Ca3Rh2Ga3 (Pnma); r2SCAN; mean atomic volume: 22 Å³/atom
Ti3Ir3Al2 (R3m); r2SCAN; E_hull: 19 meV atom⁻¹; cohesive energy (E_coh): 6.29 eV/atom; D_calc: 11.03 g cm⁻³; energy of formation including the spin-orbit interaction: -0.949 eV/atom
HfZrO4 (Pc), Y on Zr's site, an ordered alloy; HSE06 (remark: the host may rearrange around Y_Zr(+1); shallow levels aren't counted); maximum stable defect charge q: 1 e
NiAl3 (Pnma), at 600 K; r2SCAN (remark: metallic, and in good metals electrons carry most of the heat; by r2SCAN, their part is 53 W/(m K) at 300 K; the lattice part leaves out scattering by electrons, so may be too high); lattice thermal conductivity: 2.9 W/mK; phonon thermal conductivity of the isotopically pure crystal: 2.9 W/mK; lattice thermal conductivity of a polycrystal with 100 nm grains: 2.4 W/mK; lattice thermal diffusivity: 1.0 mm²/s; volumetric specific heat at constant volume: 2.80 MJ/(m³ K); heat-capacity-weighted anharmonic linewidth (% of frequency): 3.3